Computed values

3C-silicon carbide, biaxial ε<sub>∥</sub> = +0.5%, (110) plane by AM05 → theoretical minimum vertical band gap 4.376 eV [measured: unstrained SiC (3C, F-43m): smallest direct gap 6.0 eV (298 K)]
rhombohedral magnesium cyanamide in R-3m, uniaxial strain ε = -2% along [11-20] by r²SCAN → lowest zone-center optical phonon frequency (negative if imaginary) 260.1 1/cm, lattice thermal conductivity (κ<sub>xx</sub> + κ<sub>yy</sub> + κ<sub>zz</sub>)/3 at room temperature 29.25 W/m·K, κ<sub>L</sub> perpendicular to c at room temperature 27.84 W/m·K, direction-averaged lattice contribution to the thermal conductivity at room temperature with every element isotopically pure 30.38 W/m·K
Cu2HgSnTe3Se in Cm, electrons by HSE06+SOC → maximum PF/τ at room temperature 2.4 ×10¹⁰ W/(m K² s), maximum PF/τ at 600 K 8.4 ×10¹⁰ W/(m K² s), maximum PF/τ at 900 K 17 ×10¹⁰ W/(m K² s)
PrC₆N₉ in Cmcm by r²SCAN → minimum C–N interatomic distance 1.16 Å, minimum Pr–N interatomic distance 2.54 Å
PH4I in P4/nmm by r2SCAN+rVV10 → number of electrons in occupied 3p states per P atom 3.1, number of electrons in occupied 1s states per H atom 0.7, H 1s-band center vs. VBM (occupied states) -5.82 eV, number of electrons in occupied 5p states per I atom 5.7, I 5p-band center vs. VBM (occupied states) -0.62 eV
hexagonal Mg<sub>2</sub>PdCu<sub>3</sub> in P6<sub>3</sub>/mmc by r²SCAN → net spin moment 0.00 μB per atom
orthorhombic HfZrNi<sub>2</sub>Ge<sub>2</sub> in Pmn2<sub>1</sub> by r²SCAN (remark: doubtful: the average over energy may be far from the value at the Fermi level itself, and can even change the other way) → mean density of states in a window of roughly ±0.4 eV centred on E<sub>F</sub> 0.389 states/eV per atom
rhombohedral MoRu<sub>3</sub>Si<sub>4</sub> in R3 by SevenNet-l3i5 (machine-learned potential) → lowest zone-center optical phonon frequency (negative if imaginary) 102.5 1/cm